Compound	Symmetry	Case	Method	Remark	Result
wurtzite AlN	P63mc	Be on Al's site next to Ge on Al's site	r²SCAN	-	donor level (+/0) above E$_{v}$ -0.03 eV; transition level (0/2-) above E$_{v}$ 4.59 eV
monoclinic ZrO$_{2}$(11-1)/cubic Ta(100) interface	-	-	r²SCAN+rVV10	this method missed its lab check	out-of-plane static dielectric constant of the film 19.4
TlMnInBr$_{6}$	P-31c, #163	-	r²SCAN+U+rVV10	-	mean atoms-in-molecules (AIM) charge on Tl 0.72 e; mean atoms-in-molecules (AIM) charge on Mn 1.36 e; mean atoms-in-molecules (AIM) charge on In 1.54 e; mean atoms-in-molecules (AIM) charge on Br -0.60 e
diamond (carbon)	-	complex formed by Sn on a lattice site and Sn on a lattice site	r²SCAN	Sn_C–Sn_C(-2) may not be converged	metastable double acceptor level (-/2-) above E$_{v}$ 3.71 eV